DFT results

crystal  symmetry  system  functional  ZPL of the conduction-band-to-defect transition (initial charge state 0) [eV]  reorganization energy for electron capture by the q = 0 defect [eV]  mean phonon energy E_ph for capture of an electron by the 0 charge state [meV]  S (Huang–Rhys, lower bound) for e⁻ capture at q = 0  classical electron capture barrier for charge state 0 [eV]  peak photon energy emitted if electron capture by the 0 charge state is radiative [eV]
wolframite-type magnesium wolframate  -  niobium substituting for tungsten (Nb_{W})  r²SCAN with HSE06 band edges  3.70  1.08  56  19.1  1.60  2.62
Mg2Te2O7  Cm  fluorine substituting for oxygen (F_{O}), 4b site (0.39, 0.19, 0.68)  r²SCAN with HSE06 band edges  2.29  1.50  57  26.3  0.11  0.80